Computed values

TaI2Cl2 in Immm
functional: r2SCAN+rVV10
unit-cell volume (Z = 4): 602.6 Å³
volume per atom: 30.13 Å³

sinoite (Si2ON2)
functional: DFT (PBE)
unit cell volume: 243.6 Å³
number of atoms in the cell: 20